Computed values

With DFT-LDA, we obtain for Cd4STe3 (Pmm2) a shear modulus (Hill average) of 15.68 GPa, a Young's modulus (Hill average) of 42.59 GPa, a highest zone-centre vibration of the computed cell of 266.3 cm⁻¹, a Poisson's ratio (Hill average) of 0.358, a longitudinal speed of sound in a polycrystal of 3.479 km/s and a transverse speed of sound in a polycrystal of 1.635 km/s.

With PET-OMAD-S (machine-learned potential), we obtain for MgBeSe$_{2}$ (P3m1) a shear modulus (Hill average) of 26.41 GPa, a Young's modulus (Hill average) of 68.58 GPa, an elastic constant C11 of 89.16 GPa, an elastic constant C12 of 39.51 GPa, an elastic constant C13 of 31.22 GPa and an elastic constant C33 of 132.8 GPa.

With DFT-LDA, we obtain for Cd2Hg2ZnSe5 (Imm2) a shear modulus (Hill average) of 13.84 GPa, a Young's modulus (Hill average) of 38.68 GPa, a Poisson's ratio (Hill average) of 0.397, a longitudinal speed of sound in a polycrystal of 3.466 km/s, a transverse speed of sound in a polycrystal of 1.431 km/s and an elastic Debye temperature of 161.3 K.

Calculations on GaAl$_{2}$NP$_{2}$ (P3m1) with PET-OMat-S+D3(BJ) (machine-learned potential) yield a shear modulus (Hill average) of 51.17 GPa, a Young's modulus (Hill average) of 131.3 GPa, an elastic constant C11 of 169.5 GPa, an elastic constant C12 of 58.32 GPa, an elastic constant C13 of 57.40 GPa and an elastic constant C33 of 229.3 GPa.

Calculations on W2MoSi6 (C222) with MACE-MPA-0 (machine-learned potential) yield a shear modulus (Hill average) of 187.4 GPa, a Young's modulus (Hill average) of 466.1 GPa, a Poisson's ratio (Hill average) of 0.244, a longitudinal speed of sound in a polycrystal of 7.973 km/s, a transverse speed of sound in a polycrystal of 4.642 km/s and an elastic Debye temperature of 645.3 K.

Calculations on SrGaGeH (P3m1) with GGA-PBEsol yield a shear modulus (Hill average) of 42.61 GPa, a Young's modulus (Hill average) of 100.5 GPa, an elastic constant C11 of 141.9 GPa, an elastic constant C12 of 33.08 GPa and an elastic constant C13 of 22.49 GPa.

With PET-OMat-S (machine-learned potential), we obtain for NaNbO$_{2}$S (P4/mmm) a shear modulus (Hill average) of 74.42 GPa, a Young's modulus (Hill average) of 187.3 GPa, an elastic constant C11 of 359.7 GPa, an elastic constant C12 of 64.21 GPa, an elastic constant C13 of 33.81 GPa and an elastic constant C33 of 220.5 GPa.

With GGA-PBEsol, we obtain for wurtzite AlN (P63mc) a shear modulus (Hill average) of 119.3 GPa, a Young's modulus (Hill average) of 299.0 GPa, an elastic constant C11 of 379.9 GPa, an elastic constant C12 of 137.2 GPa and an elastic constant C13 of 107.2 GPa. Experiment gives it a shear modulus of 131 GPa (ceramic, average over several tests, plate impact tests), a Young's modulus of 300 GPa (technical ceramic, density 3.0 g/cm3), a C11 of 410 GPa (wurtzite, 300 K), a C12 of 148.4 GPa (wurtzite) and a C13 of 98.9 GPa (single crystal, ultrasonic pulse-echo).